- ordered Ag2CdSn0.25Si0.75S4 [I-4m2, no. 119]: r²SCANh volume of the unit cell (64 atoms) 1459 Å³
- NiCo6Ge2Si2 [P3m1, no. 156]: SevenNet-l3i5 (machine-learned potential) volume of the unit cell (Z = 1) 130.4 Å³
- GeSb2Se2Te2 [R3m, no. 160]: LDA volume of the unit cell (hexagonal axes, Z = 3) 573.1 Å³
- CsCe(CO3)2 [C2/c]: r²SCAN+rVV10 volume of the unit cell 607.6 Å³, number of formula units Z 4, volume per atom 15.19 Å³
- rock-salt AgCl [Fm-3m]: PBEsol+D3 volume of the unit cell 158.1 Å³, number of atoms in the cell 8, volume per atom 19.76 Å³
- Cd2V4O9F2 [Cm]: PBE+U volume of the unit cell 423.0 Å³, number of atoms in the cell 34
- BiCuSeCl2 [Pnma]: r²SCAN+D4 volume of the unit cell 461.6 Å³, number of formula units Z 4
- InAu2SbBi2 [R3m]: GGA-PBEsol volume of the unit cell (hexagonal axes, Z = 3) 474.8 Å³
- PtTiAs [Pnma, no. 62]: r²SCAN volume of the unit cell (Z = 4) 190.2 Å³, volume per atom 15.85 Å³
- PdPt3Ag [C2/c]: PET-OMat-S (machine-learned potential) volume of the unit cell 316.8 Å³, number of atoms in the cell 20
- HfS2 [Fd-3m]: r²SCAN volume of the unit cell (Z = 16) 1111 Å³, volume per atom 23.15 Å³
- CrCsH2F2 [R3m, no. 160]: r²SCAN+rVV10 volume of the unit cell (hexagonal axes, 54 atoms) 1015 Å³, volume per atom 18.80 Å³
- Al2SrCa2As4 [C2/m, no. 12]: GGA-PBEsol volume of the unit cell (Z = 2) 433.6 Å³
- Ga4AsSb3 [Pmm2]: LDA volume of the unit cell (8 atoms) 210.9 Å³, volume per atom 26.36 Å³
- FeMgSb4O12 [Cmmm, no. 65]: r²SCAN+U volume of the unit cell 408.2 Å³, number of formula units Z 2
- HfCl2 [R3m]: rVV10 volume of the unit cell (hexagonal axes) 191.0 Å³, number of atoms in the cell 9, volume per atom 21.23 Å³
- Sn2Al2Co3 [Immm, no. 71]: r²SCAN volume of the unit cell 206.9 Å³, number of formula units Z 2, volume per atom 14.78 Å³
- RbF3 [Pnnm, no. 58]: r²SCAN+rVV10 volume of the unit cell 148.2 Å³, number of atoms in the cell 8, volume per atom 18.53 Å³
- Au4CaSr [P6/mmm, no. 191]: r²SCAN volume of the unit cell 144.1 Å³, number of formula units Z 1
- AlMgKH6 [I4/mmm, no. 139]: r²SCAN volume of the unit cell (Z = 4) 420.1 Å³, volume per atom 11.67 Å³
- double perovskite CaBa2TeO6: r²SCAN volume of the unit cell (Z = 4) 594.8 Å³
- SnHfS4 [P-3m1, no. 164]: PET-OMAD-S+D3(BJ) (machine-learned potential) volume of the unit cell (Z = 1) 124.2 Å³, volume per atom 20.70 Å³
- Hg3FrCl7 [C2/m, no. 12]: r²SCAN+rVV10 volume of the unit cell 618.2 Å³, number of atoms in the cell 22
- In4Al3Sb6As [R3m]: PET-OMAD-S (machine-learned potential) volume of the unit cell (hexagonal axes, Z = 3) 1312 Å³